{"formula": "orthorhombic PrYbS₃", "sg": "Cmcm", "xc": "r2SCAN", "highest spin magnetic moment μ_spin in any atom-centered sphere with the praseodymium 4f moments left out [μB]": 0.72, "relative energy of the lowest-lying non-altermagnetic spin structure (lowest altermagnet taken as zero) [meV per magnetic atom]": -17}